MoLaSr<sub>2</sub>O<sub>6</sub> in No. 12 was studied in r2SCAN+U, where its formation enthalpy equals -2.97 eV/atom.
Within AM05, a neutral Br vacancy (site 2 of 2) in AgNa<sub>2</sub>SbBr<sub>6</sub> in No. 146 (30-site supercell, all Δμ = 0 relative to the elemental phases) (remark: doubtful: it includes the strain energy of another functional's geometry) is found to have a defect formation energy of 2.63 eV.
Sc<sub>2</sub>S<sub>3</sub> in No. 2 was studied in r²SCAN (remark: without LO-TO splitting), where its maximum zone-center phonon frequency (no LO-TO splitting) equals 402 cm-1.
ScHfN2 in R-3m was studied in r²SCAN, where its unscreened Drude plasma energy equals 6.78 eV, its lowest plasmon energy ħω_pl equals 2.52 eV, its above-plasmon transparency window width equals 0.48 eV, its localized surface plasmon resonance quality factor −ε<sub>1</sub>/ε<sub>2</sub> at 633 nm equals 6.9, its solar absorptivity of the opaque material equals 24 % and its luminous transmittance T<sub>lum</sub> for a 10 nm thin film equals 90 %.
Cu<sub>2</sub>Pd<sub>5</sub>Y<sub>3</sub> in No. 127 was studied in r²SCAN, where its unscreened Drude plasma energy equals 3.48 eV, its smallest principal value of unscreened ħω_p equals 2.78 eV, its lowest plasmon energy ħω_pl equals 9.68 eV, its localized surface plasmon resonance quality factor −ε<sub>1</sub>/ε<sub>2</sub> at 633 nm equals 0.37, its solar absorptivity of the opaque material equals 39 % and its luminous transmittance T<sub>lum</sub> for a 10 nm thin film equals 31 %.
Within r2SCAN+rVV10 with HSE06 band edges, the VSe<sub>2</sub>/1L-PbI<sub>2</sub> junction (remark: this method failed a lab check: a barrier's change between two contacts, against spectra) is found to have a Schottky barrier height for holes of 1.62 eV.
Within r²SCAN, IrRh<sub>3</sub>Y<sub>2</sub>Ge<sub>4</sub> in No. 115 is found to have an Im ε<sub>inter</sub> at ħω = 0.5 eV of 43, an Im ε<sub>inter</sub> at ħω = 0.75 eV of 37, an Im ε<sub>inter</sub> at ħω = 1 eV of 27, an Im ε<sub>inter</sub> at ħω = 1.25 eV of 22, an Im ε<sub>inter</sub> at ħω = 1.5 eV of 18 and an Im ε<sub>inter</sub> at ħω = 2 eV of 16.
Within r2SCAN+U, Ba2LuFeO6 in Fm-3m (temp. 300 K) is found to have a median mean free path of heat-carrying phonons of 54 nm, a median v<sub>g</sub> of heat-carrying phonons of 2.9 km/s and a median heat-carrier lifetime of 15 ps.
As measured, MnSe2 (P-3m1) has a saturation moment per atom of 1.3 μB (monolayer, film, approximate, MBE-grown on GaSe-seeded GaAs). Within r2SCAN + SOC, 1T-MnSe2 in P-3m1 is found to have a magnetic anisotropy constant K of 1.75 MJ/m³, a magnetic anisotropy ΔE of 0.68 meV per magnetic atom, an anisotropy field of 7.8 T, a magnetic hardness parameter κ of 2.63, a theoretical (BH)_max of 63 kJ/m³ and a spin magnetization of 0.56 T.
The O 1s core level of rutile TaO<sub>2</sub> in No. 136 (reference: IrO2, in space group 136) was studied in r²SCAN, where its core-level binding energy referenced to the Fermi level equals 531.18 eV, its core-level shift equals 1.18 eV, its initial-state BE shift equals 0.40 eV and its screening contribution to ΔE<sub>B</sub> equals 0.78 eV.
Within PBEsol, a neutral Cu-on-Pd antisite (site 1 of 3) in Pd3CuO6 in R3 (40-atom cell, from the pure elements) is found to have a defect formation energy of -0.43 eV.
Ba5V5O14 in C2 was studied in r2SCAN+U, where its Bader partial charge averaged over Ba sites equals 1.60 e, its Bader partial charge averaged over V sites equals 2.01 e and its Bader partial charge averaged over O sites equals -1.29 e.
CSi<sub>13</sub> in No. 160 was studied in PBEsol, where its average DOS within approximately ±0.4 eV of the Fermi level equals 0.072 states/eV per atom, its Hill-averaged shear modulus G<sub>H</sub> equals 58.97 GPa, its E<sub>VRH</sub> equals 147.4 GPa, its C<sub>11</sub> equals 172.3 GPa, its C<sub>12</sub> equals 60.96 GPa and its C<sub>13</sub> equals 50.42 GPa.
ScNi2Al in Fm-3m was studied in r²SCAN, where its Sc-projected mean phonon frequency equals 245 cm-1, its Ni-projected mean phonon frequency equals 147 cm-1 and its Al-projected mean phonon frequency equals 272 cm-1.
Ag<sub>6</sub>SrBa<sub>2</sub> in No. 191 was studied in r²SCAN, where its Ag–Ag nearest-neighbor distance equals 2.76 Å, its minimum strontium–silver bond distance d<sub>min</sub> equals 3.50 Å and its minimum barium–silver bond distance d<sub>min</sub> equals 3.52 Å.
When LiN3 (C2/m) is measured, the density is 1.83 g/cm³ (298 K). Within r²SCAN, LiN<sub>3</sub> in No. 12 is found to have a ΔE<sub>hull</sub> of 52 meV per atom, a cohesive energy E<sub>c</sub> of 4.15 eV/atom and a calculated density of 1.90 g/cm3.
Within CHGNet 0.3.0 (machine-learned potential), WAs in No. 62 is found to have a K<sub>0</sub> of 122 GPa.
Within HSE06 + SOC, holes in Sn<sub>2</sub>RbCl<sub>5</sub> in No. 140 is found to have a thermoelectric power at room temperature and a carrier density of 1e+18 cm⁻³ of 667 μV K⁻¹, a thermoelectric power at room temperature and a carrier density of 1e+19 cm⁻³ of 469 μV K⁻¹, a thermoelectric power at room temperature and a carrier density of 1e+20 cm⁻³ of 272 μV K⁻¹ and a thermoelectric power at room temperature and a carrier density of 1e+21 cm⁻³ of 83 μV K⁻¹.
Within r²SCAN, alpha-hexacelsian (Al<sub>2</sub>BaSi<sub>2</sub>O<sub>8</sub>) (remark: has imaginary modes) is found to have a wavenumber of the most imaginary phonon mode of -19 cm-1, a highest phonon frequency ω<sub>max</sub> of 1265 cm-1 and a highest zone-center longitudinal optical phonon frequency of 1264 cm-1.
Within r²SCAN, V2AuC in R-3m is found to have a V 3d partial density of states at the Fermi level per eV per V atom of 0.93, an Au 5d partial density of states at the Fermi level per eV per Au atom of 0.12 and a C 2p partial density of states at the Fermi level per eV per C atom of 0.045.
Within HSE06, RuTa<sub>2</sub>Ti in No. 216 (P = 9 GPa) is found to have a computed E<sub>gap</sub> of 0.00 eV.
Within HSE06, CsBrF<sub>6</sub> in No. 166 (cell parameters taken from CsClF<sub>6</sub>) is found to have a computed E<sub>gap</sub> of 5.22 eV.
Al<sub>2</sub>Pt<sub>2</sub>Ba in No. 129 was studied in rev-vdW-DF2, where its average DOS within approximately ±0.2 eV of the Fermi level equals 0.561 states/eV per atom.
Within HSE06 + SOC, AgCuIn2Te4 in No. 121 is found to have an intrinsic conductivity per unit relaxation time (σ/τ) at room temperature of 3.7e-05 ×10¹⁸ per Ω m s, an intrinsic conductivity per unit relaxation time (σ/τ) at T = 600 K of 0.017 ×10¹⁸ per Ω m s and an intrinsic conductivity per unit relaxation time (σ/τ) at T = 900 K of 0.17 ×10¹⁸ per Ω m s.
PuCs<sub>2</sub>I<sub>5</sub>Cl in No. 107 was studied in r2SCAN+rVV10, where its m<sub>e</sub>* (DOS) equals 6.0 mₑ, its effective density of states in the conduction band at room temperature equals 3.7e+20 cm⁻³, its energy of the next same-spin conduction band above the lowest conduction band equals 0.00 eV, its energy of the opposite-spin conduction band minimum above the CBM equals 1.64 eV, its m<sub>h</sub> equals 1.3 mₑ and its m*<sub>DOS</sub>,h equals 1.9 mₑ.
Ca3Ni2Cu2P4 in P-3m1 was studied in r²SCAN, where its shear modulus equals 55.4 GPa, its modulus of elasticity equals 138 GPa, its Poisson ratio equals 0.25, its calculated density equals 4.26 g/cm3, its hydrostatic bulk modulus equals 88.8 GPa and its universal anisotropy equals 0.13.
RhCoMg<sub>2</sub>Sb<sub>2</sub> in No. 72 was studied in r²SCAN, where its magnitude of the spin contribution to the cobalt magnetic moment in the presence of SOC equals 1.22 Bohr magnetons and its total spin magnetization with SOC equals 1.18 μB per formula unit.
Within r²SCAN, TaBa<sub>2</sub>RbO<sub>5</sub> in No. 71 (+1.6% (010) biaxial strain, out-of-plane dimension fixed) (remark: without LO-TO splitting) is found to have a maximum zone-center phonon frequency (no LO-TO splitting) of 665 cm-1.
Within r²SCAN, a dilute Ta solute in AgTi<sub>2</sub> in No. 139 (remark: it replaces Ti) is found to have a solution energy at the solubility limit of 0.52 eV and a misfit volume ΔV of 0.9 Å³ per solute atom.
Within r2SCAN+rVV10, ZrTaV2Se6 in P21/m is found to have a computed E<sub>gap</sub> of 0.00 eV.
rock-salt SmS (4f states included as valence states) was studied in r2SCAN+rVV10, where its magnetic moment per atom equals 2.94 μB/atom.
Within r²SCAN, Ga<sub>3</sub>Rh<sub>2</sub>NiHf<sub>3</sub> in No. 189 is found to have a Hf 5d partial density of states at the Fermi level per eV per Hf atom of 0.45, a Ni 3d partial density of states at the Fermi level per eV per Ni atom of 0.35, a Rh 4d partial density of states at the Fermi level per eV per Rh atom of 0.36, a Ga 4s partial density of states at the Fermi level per eV per Ga atom of 0.017 and a Ga 4p partial density of states at the Fermi level per eV per Ga atom of 0.30.